{"formula": "Pb on CdZnTe2(001)", "xc": "r2SCAN with HSE06 band edges", "remark": "this method failed a lab check: a barrier's change between two contacts on one III–V crystal; this method failed a lab check: a barrier's change between two nitrides or other such compounds on Si or Ge", "barrier height Φ_Bn [eV]": 0.670, "barrier height Φ_Bp [eV]": 0.807}